First-principles data

Calculations on half-Heusler MnPtSn (space group F$\bar{4}$3m, no. 216) with r²SCAN yield an interband ε2 (0.5 eV) of 20, an interband ε2 (0.75 eV) of 30, an interband ε2 (1 eV) of 20, an interband ε2 (1.25 eV) of 9.2, an interband ε2 (1.5 eV) of 4.6 and an interband ε2 (2 eV) of 3.5.
Calculations on RbErZnS$_{3}$ (space group Cmcm, no. 63) with r²SCAN+rVV10 yield a hole mass (along a) of 0.33 m_e, a hole mass (along c) of 2.9 m_e and a hole mass (along b) of 4.6 m_e.
With r²SCAN, we obtain for TiNb2Zn (space group P4/mmm) a mean Bader charge (Ti) of 1.06 e, a mean Bader charge (Nb) of -0.05 e and a mean Bader charge (Zn) of -0.97 e.
Calculations on a (311) slab of cubic Co$_{3}$O$_{4}$ with r²SCAN+U (remark: may be polar) yield a surface energy of 2.5 J/m2.